First-principles data

## monoclinic Sc₂TiNbN₄ (P2/m)
r²SCAN results
formation energy relative to the convex hull: 72 meV per atom
cohesion energy: 6.69 eV/atom
total density of states (TDOS) at E_F: 0.36 per eV per atom
unrenormalized Sommerfeld coefficient γ_0: 6.80 mJ/(mol K²)
ρ: 5.61 g/cm^3

## orthorhombic Ba₃Pt₄Sb₄ (Immm)
r2SCAN+rVV10 results
formation energy relative to the convex hull: 39 meV per atom
cohesion energy: 4.80 eV/atom
total density of states (TDOS) at E_F: 0.32 per eV per atom
unrenormalized Sommerfeld coefficient γ_0: 8.4 mJ/(mol K²)
ρ: 9.40 g/cm^3
formation energy with SOC: -0.923 eV/atom

## tetragonal Ni₄Pd₁₅Au (P4/mmm)
r²SCAN results
formation energy relative to the convex hull: 32 meV per atom
cohesion energy: 4.17 eV/atom
total density of states (TDOS) at E_F: 1.00 per eV per atom
unrenormalized Sommerfeld coefficient γ_0: 47.2 mJ/(mol K²)
ρ: 11.68 g/cm^3
formation energy with SOC: 0.003 eV/atom

## tetragonal Pt₃Sb (I4/mmm)
r²SCAN results
formation energy relative to the convex hull: 79 meV per atom
cohesion energy: 5.08 eV/atom
total density of states (TDOS) at E_F: 0.13 per eV per atom
unrenormalized Sommerfeld coefficient γ_0: 1.28 mJ/(mol K²)
ρ: 17.46 g/cm^3
formation energy with SOC: -0.133 eV/atom

## tetragonal Ca₂Ni₄RhSb₃ (P-4m2)
r²SCAN results
formation energy relative to the convex hull: 77 meV per atom
cohesion energy: 4.07 eV/atom
total density of states (TDOS) at E_F: 0.79 per eV per atom
unrenormalized Sommerfeld coefficient γ_0: 18.6 mJ/(mol K²)
ρ: 7.05 g/cm^3
formation energy with SOC: -0.479 eV/atom

## La2PdAu3Sn2 (P3m1)
r²SCAN results
formation energy relative to the convex hull: 51 meV per atom
cohesion energy: 4.38 eV/atom
total density of states (TDOS) at E_F: 0.64 per eV per atom
unrenormalized Sommerfeld coefficient γ_0: 12.08 mJ/(mol K²)
ρ: 10.66 g/cm^3
formation energy with SOC: -0.797 eV/atom

## orthorhombic Ce₂HfVN₅ (Cmc2₁)
r²SCAN results
formation energy relative to the convex hull: 58 meV per atom
cohesion energy: 6.39 eV/atom
total density of states (TDOS) at E_F: 0.49 per eV per atom
unrenormalized Sommerfeld coefficient γ_0: 10.44 mJ/(mol K²)
ρ: 8.33 g/cm^3
formation energy with SOC: -1.624 eV/atom

## tetragonal Ba₂SbO₄ (I4/mmm)
r²SCAN results
formation energy relative to the convex hull: 115 meV per atom
cohesion energy: 4.93 eV/atom
total density of states (TDOS) at E_F: 0.09 per eV per atom
unrenormalized Sommerfeld coefficient γ_0: 1.54 mJ/(mol K²)
ρ: 6.34 g/cm^3
formation energy with SOC: -2.359 eV/atom

## tetragonal SrCuSi₃ (I4mm)
r²SCAN results
formation energy relative to the convex hull: 70 meV per atom
cohesion energy: 4.22 eV/atom
total density of states (TDOS) at E_F: 0.19 per eV per atom
unrenormalized Sommerfeld coefficient γ_0: 2.20 mJ/(mol K²)
ρ: 4.36 g/cm^3

## orthorhombic BaCaAgAu (Amm2)
r²SCAN results
formation energy relative to the convex hull: 53 meV per atom
cohesion energy: 3.12 eV/atom
total density of states (TDOS) at E_F: 0.66 per eV per atom
unrenormalized Sommerfeld coefficient γ_0: 6.24 mJ/(mol K²)
ρ: 6.56 g/cm^3
formation energy with SOC: -0.515 eV/atom

## BiAlSbO6 (P-31c)
r²SCAN results
formation energy relative to the convex hull: 70 meV per atom
cohesion energy: 4.69 eV/atom
total density of states (TDOS) at E_F: 0.24 per eV per atom
unrenormalized Sommerfeld coefficient γ_0: 5.04 mJ/(mol K²)
ρ: 7.04 g/cm^3
formation energy with SOC: -1.798 eV/atom

## GaSnBiTe (R3m)
r2SCAN+rVV10 results
formation energy relative to the convex hull: 78 meV per atom
cohesion energy: 3.02 eV/atom
total density of states (TDOS) at E_F: 0.04 per eV per atom
unrenormalized Sommerfeld coefficient γ_0: 0.40 mJ/(mol K²)
ρ: 6.42 g/cm^3
formation energy with SOC: -0.117 eV/atom

## SrGaN (P4/nmm)
r²SCAN results
formation energy relative to the convex hull: 22 meV per atom
cohesion energy: 3.86 eV/atom
total density of states (TDOS) at E_F: 0.17 per eV per atom
unrenormalized Sommerfeld coefficient γ_0: 1.20 mJ/(mol K²)
ρ: 5.08 g/cm^3

## tetragonal YTiAsO (P4/nmm)
r²SCAN results
formation energy relative to the convex hull: 110 meV per atom
cohesion energy: 5.86 eV/atom
total density of states (TDOS) at E_F: 0.47 per eV per atom
unrenormalized Sommerfeld coefficient γ_0: 4.40 mJ/(mol K²)
ρ: 5.42 g/cm^3

## monoclinic ScTaIr₂ (Pm)
r²SCAN results
formation energy relative to the convex hull: 85 meV per atom
cohesion energy: 7.36 eV/atom
total density of states (TDOS) at E_F: 0.49 per eV per atom
unrenormalized Sommerfeld coefficient γ_0: 4.60 mJ/(mol K²)
ρ: 15.41 g/cm^3
formation energy with SOC: -0.799 eV/atom

## monoclinic La₄PNS₂ (P2/m)
r²SCAN results
formation energy relative to the convex hull: 66 meV per atom
cohesion energy: 5.76 eV/atom
total density of states (TDOS) at E_F: 0.34 per eV per atom
unrenormalized Sommerfeld coefficient γ_0: 6.40 mJ/(mol K²)
ρ: 5.65 g/cm^3

## tetragonal Sr₂CuAu₃Zn₄ (P-4m2)
r²SCAN results
formation energy relative to the convex hull: 35 meV per atom
cohesion energy: 2.82 eV/atom
total density of states (TDOS) at E_F: 0.41 per eV per atom
unrenormalized Sommerfeld coefficient γ_0: 9.6 mJ/(mol K²)
ρ: 8.77 g/cm^3
formation energy with SOC: -0.467 eV/atom

## cubic Y₄NiAl (F-43m)
r²SCAN results
formation energy relative to the convex hull: 0.0 meV per atom
cohesion energy: 4.44 eV/atom
total density of states (TDOS) at E_F: 1.01 per eV per atom
unrenormalized Sommerfeld coefficient γ_0: 14.22 mJ/(mol K²)
ρ: 4.84 g/cm^3

## monoclinic Hf₅TiN₆ (C2/m)
r²SCAN results
formation energy relative to the convex hull: 40 meV per atom
cohesion energy: 7.32 eV/atom
total density of states (TDOS) at E_F: 0.32 per eV per atom
unrenormalized Sommerfeld coefficient γ_0: 9.1 mJ/(mol K²)
ρ: 12.55 g/cm^3
formation energy with SOC: -1.878 eV/atom

## monoclinic Rb₂UPuSe₄ (P2/m)
r2SCAN+rVV10 results
formation energy relative to the convex hull: 0.0 meV per atom
cohesion energy: 4.50 eV/atom
total density of states (TDOS) at E_F: 0.30 per eV per atom
unrenormalized Sommerfeld coefficient γ_0: 5.60 mJ/(mol K²)
ρ: 6.31 g/cm^3
formation energy with SOC: -1.708 eV/atom

## orthorhombic VSe₅ (Cmcm)
r2SCAN+rVV10 results
formation energy relative to the convex hull: 15 meV per atom
cohesion energy: 3.49 eV/atom
total density of states (TDOS) at E_F: 0.02 per eV per atom
unrenormalized Sommerfeld coefficient γ_0: 0.36 mJ/(mol K²)
ρ: 5.17 g/cm^3

## tetragonal La₅Fe₂Ag (I4/mcm)
r²SCAN results
formation energy relative to the convex hull: 123 meV per atom
cohesion energy: 3.93 eV/atom
total density of states (TDOS) at E_F: 1.01 per eV per atom
unrenormalized Sommerfeld coefficient γ_0: 19.04 mJ/(mol K²)
ρ: 6.60 g/cm^3

## trigonal La₂Fe₃ (P-3m1)
r2SCAN+rVV10 results
formation energy relative to the convex hull: 162 meV per atom
cohesion energy: 4.48 eV/atom
total density of states (TDOS) at E_F: 0.93 per eV per atom
unrenormalized Sommerfeld coefficient γ_0: 10.95 mJ/(mol K²)
ρ: 6.48 g/cm^3

## Ca2NiCoN2 (P42/mnm)
r²SCAN results
formation energy relative to the convex hull: 9 meV per atom
cohesion energy: 4.58 eV/atom
total density of states (TDOS) at E_F: 0.23 per eV per atom
unrenormalized Sommerfeld coefficient γ_0: 3.30 mJ/(mol K²)
ρ: 4.25 g/cm^3